## CaLa2ZrO6 (R-3)
DFT (PBEsol) results
volume of the conventional unit cell (hexagonal axes, 30 atoms): 439.4 Å³

## Na3VSb2Cl2 (Fmm2)
DFT (PBE) results
volume of the unit cell: 867.7 Å³
number of formula units Z: 4

## SrIr2O5 (Cmcm)
r2SCAN meta-GGA results
volume of the conventional unit cell (Z = 4): 409.6 Å³

## SnSi7C2Ge6 (R3m)
PET-OMat-S (machine-learned potential) results
unit cell volume (hexagonal axes): 944.4 Å³
number of formula units Z: 3

## Lu2Be2O5 (C2/c)
HSE06 hybrid DFT results
unit cell volume (36 atoms): 357.5 Å³
volume per atom: 9.930 Å³

## α-titanium nitride iodide
PBE+D3(BJ) results
unit cell volume: 122.6 Å³
number of formula units Z: 2

## SbTe5 (P2/m)
r²SCAN+rVV10 results
unit cell volume (Z = 1): 190.1 Å³
volume per atom: 31.68 Å³

## TiWS2Te2 (P-6m2)
r²SCAN+rVV10 results
cell volume V (6 atoms): 133.6 Å³
volume per atom: 22.26 Å³

## Fr4K2IBr5 (Cm)
r2SCAN meta-GGA results
cell volume: 1148 Å³
number of atoms in the cell: 24

## 1T-silicon(IV) sulfide
r2SCAN meta-GGA results
volume of the conventional unit cell (Z = 1): 58.14 Å³
volume per atom: 19.38 Å³

## Y2Bi2Te (P4/nmm)
r2SCAN meta-GGA results
volume of the unit cell (Z = 2): 308.5 Å³
volume per atom: 30.85 Å³

## Nb5MnRh4 (P4/mmm)
HISS results
conventional cell volume (10 atoms): 152.0 Å³
volume per atom: 15.20 Å³